Calculated properties

With r2SCAN+SOC, we obtain for TiAg2Al3 [Pm, No. 6] a cell volume V of 97.54 Å³, a number of atoms in the cell of 6 and a volume per atom of 16.26 Å³.
With DFT (PBEsol), we obtain for BaAg2Zn2 [I4/mmm, No. 139] a unit-cell volume of 222.7 Å³, a number of atoms in the cell of 10 and a volume per atom of 22.27 Å³.
Calculations on BiVO4 [C2, No. 5] with r2SCAN+SOC yield a volume of the unit cell of 188.2 Å³ and a number of formula units Z of 2.
Calculations on TaRhCo2 [P4/mmm, No. 123] with DFT (PBEsol) yield a cell volume of 50.04 Å³ and a number of formula units Z of 1.
With r2SCAN meta-GGA, we obtain for Ni6Al5Ga [Cmmm] a unit cell volume of 282.2 Å³ and a number of atoms in the cell of 24.
With DFT (PBEsol), we obtain for HfTi3N4 [Pmmm] a unit cell volume (8 atoms) of 79.21 Å³.
With r2SCAN+rVV10, we obtain for Tl4Au5Te4 [C2/m, No. 12] a volume of the unit cell (26 atoms) of 755.3 Å³ and a volume per atom of 29.05 Å³.
Calculations on KO [Cmce] with PET-MAD-S 1.6+D3(BJ) (machine-learned potential) yield a volume of the unit cell of 293.0 Å³ and a number of atoms in the cell of 16.